* Cd3Te2S [P31m]: QSGW with the vertex band gap by QSGW with the vertex 1.60 eV, least direct gap by QSGW with the vertex 1.60 eV
* CuNi₂Y₃Si₅Se [Pmmn]: r²SCAN bulk modulus 101 GPa
* RhPt6Au [C2/m]: r²SCAN volume 15.4 Å³/atom
* delafossite RhCuO₂ [R3̄m]: r²SCAN gap slope with pressure 7.7 meV/GPa, computed gap slope with log volume -1.33 eV, computed least direct gap slope with log volume -0.25 eV, hydrostatic bulk modulus 173 GPa
* ZnBi₂O₄ [C2/m], electrons in the conduction band: HSE06+SOC Seebeck coefficient at 300 K (doping 1e+18 per cm³) -460 μV/K, Seebeck coefficient at 300 K (doping 1e+19 per cm³) -267 μV/K, Seebeck coefficient at 300 K (doping 1e+20 per cm³) -107 μV/K, Seebeck coefficient at 300 K (doping 1e+21 per cm³) -25 μV/K
* BeEuH₄ [Pnma]: HSE computed band gap 1.87 eV
* ULi₃N₃ [I4mm]: r²SCAN volume 12.1 Å³/atom
* GaHf₄N₂ [Cmcm]: r²SCAN field gradient Vzz (Ga) 2.73 ×10²¹ V/m², field gradient's asymmetry (Ga) 0.72, quadrupole coupling size (Ga) 11.3 MHz, highest NQR line (Ga) 6.10 MHz, field gradient Vzz (N) -1.32 ×10²¹ V/m², field gradient's asymmetry (N) 0.77